formula; space group; case; theory; remark; result; experiment
Ba3Ge2Bi; Pmc21; -; r²SCAN; -; "DOS-weighted average of E − E_F over occupied Bi 6s states -10.03 eV; number of electrons in occupied 6p states per Bi atom 4.6; DOS-weighted average of E − E_F over occupied Bi 6p states -1.43 eV"; -
Sc6Co5Pt; Cmmm; -; r2SCAN + SOC; -; "orbital magnetic moment of platinum with spins along the b axis 0.040 μB; m_orb(Pt) for M ∥ a 0.038 μB"; -
TiNbMo14; Cmmm; neutral missing Mo atom (v_Mo) (site 6 of 6), 32-atom supercell, elemental reference states; r²SCAN; -; defect formation enthalpy ΔH_f 3.42 eV; -
Ba5Au; Cm; -; r²SCAN; -; "free-carrier plasma frequency 0.82 eV; r.m.s. Fermi speed 1.84 ×10⁵ m/s; ρλ 149 ×10⁻¹⁶ Ω m²; min. plasma freq. 0.57 eV; largest principal plasma frequency 1.00 eV; best-axis ρλ 113 ×10⁻¹⁶ Ω m²"; -
Cu2HgGeSSe3; Cm; Pt substituting for Cu, 1 in 8; GGA-PBEsol; -; substitution energy 1.22 eV; -
Sc4HfN5; Immm; -; r²SCAN; -; heat of formation -2.19 eV/atom; -
La6Sb5As; C2/m; -; r2SCAN+rVV10; -; heat of formation -1.56 eV/atom; -
GeSiSe glass (atomic ratio Ge:Si:Se = 46:17:37); -; -; r2SCAN+rVV10; "a learned potential made the glass; this method failed its lab check; its conductivities tend to be low"; 600 K thermal conductivity by the Allen-Feldman (AF) method 0.237 W/(m K); -
RbTbSe2(10-14) (R-3m) on a TiPtSn(110) (F-43m) substrate; -; -; r2SCAN+rVV10 with HSE06 band edges; 4f levels left out; "barrier height for holes going from the film to the substrate -1.35 eV; barrier height for electrons going from the substrate to the film -0.01 eV"; -
B2 CaO; -; pressurized to 6 GPa; GGA-PBEsol; -; average electron effective mass 0.55 mₑ; CaO (phase not stated) at ambient pressure: electron mass = 0.68 m_e (700 to 800 K, polaron, Hall mobility)
Lu2Cu2SrPbS6; Amm2; -0.75% uniaxial strain along [100]; HSE; doubtful; average electron effective mass 0.61 mₑ; -
Ta7Pt; I4/mmm; under uniaxial strain of -1.5% in the [100] direction, other dimensions fixed; EAM (force field); -; softest optical mode frequency at q = 0 (negative if unstable) 81.72 cm-1; -
Sr2Au6In; P-3m1; -; r²SCAN; -; interband ε_2 averaged over 800–2500 nm 39; -
AgCd2InSe4; I-42m; -; r²SCAN; -; calculated band-gap energy 0.67 eV; -
LaMgPtZn2; Imm2; -; r²SCAN; -; "number of electrons in occupied 3d states per Zn atom 10; DOS-weighted average of E − E_F over occupied Zn 3d states -7.44 eV"; -
β-RbNdMo2O8; -; O self-interstitial (O_i); r2SCAN with HSE06 band edges; -; emission FWHM at 300 K for hole capture in charge state -2 0.63 eV; -
Li2CaSnS4; I-42m; -; TASK; -; excess of the minimum direct energy gap over E_g (DFT, TASK functional) 0.00 eV; -
MnFe2Al3; Pmmm; neutral missing Al atom (v_Al), site 2t at 0.5 0.5 0.17, Al-rich; r²SCAN; -; defect formation enthalpy ΔH_f 2.49 eV; -
Hf3Ru on amorphous Al2O3; -; -; r²SCAN; a learned potential made the glass; "vacuum work function of the electrode cleaved from the insulator 3.45 eV; work of adhesion W_ad for rigid separation 3.33 J m-2"; -
U6Co; I4/mcm; -; r²SCAN; -; Fermi-level DOS including spin-orbit effects 1.80 per eV per atom; -
C4H10AuO2PSe2; Iba2; -; r2SCAN+rVV10; -; "average Bader volume of Au 26.1 Å3; average Bader volume of H 6.7 Å3; average Bader volume of C 8.9 Å3; average Bader volume of P 9.1 Å3; average Bader volume of O 14.3 Å3; average Bader volume of Se 33.5 Å3"; -
In3AlP2Sb2; Amm2; +2% uniaxial deformation along [100]; PBE0; -; calculated smallest direct gap 1.205 eV; -
Sb(0001) on Al-ended Nb2AlC(0001) (211 MAX structure); -; -; r2SCAN+rVV10; this method failed its lab check; "work of separation W_sep 1.15 J m-2; metal–substrate work of adhesion W_a (not exceeding 2σ_metal) 0.60 J m-2; contact angle 0 °"; -
ZnSiO3 ilmenite; -; -; HSE; -; calculated band-gap energy 5.96 eV; -
LiBa2Sr2AlMo2O12; I41/amd; -; r²SCAN; -; volume per atom 12.4 Å³ per atom; -
β-GeSe2; P21/c; F dopant on a Se site (F_Se), 4e site (0.23, 0.12, 0.9); r2SCAN+rVV10 with HSE06 band edges; -; "number of singly occupied orbitals in the +1 charge state 0.00; number of singly occupied orbitals in the 0 charge state 1; number of singly occupied orbitals in the -1 charge state 0.00"; -
cubic ZrP2O7; Pa-3; -; r²SCAN; -; "principal EFG component V_zz at the Zr site 0.51 ×10²¹ V/m²; EFG asymmetry (Zr) 0.00; Zr NQCC (absolute value) 2.17 MHz; highest Zr NQR frequency 0.650 MHz; principal EFG component V_zz at the P site 5.50 ×10²¹ V/m²; EFG asymmetry (P) 0.00"; -
Mg3Ga2; R-3c; -; r²SCAN; -; "avg. Bader charge (Mg) 1.45 e; avg. Bader charge (Ga) -2.17 e"; -
Sr2CrSbO6; Fm-3m; -; derived from the RPA on the spins' coupling (on r2SCAN+U's orbitals); -; RPA energy of the ferromagnetic state relative to the most stable antiparallel order 6 meV per magnetic atom; -
Sm2Zn(SO4)2(TeO3)2; P-1; -; r²SCAN; -; "samarium phonon band centre 136 cm-1; zinc phonon band centre 176 cm-1; tellurium phonon band centre 186 cm-1; sulfur phonon band centre 685 cm-1; oxygen phonon band centre 473 cm-1"; -
CaMgIn2; Fm-3m; -; GGA-PBEsol; -; softest optical mode frequency at q = 0 (negative if unstable) 82.76 cm-1; -
In4AsP3; P-43m; Se dopant on a P site (Se_P); r2SCAN+rVV10 with HSE06 band edges; further charges may be stable; "(+/0) defect level above the top of the valence band 1.14 eV; (+/0) defect level below the bottom of the conduction band 0.01 eV"; -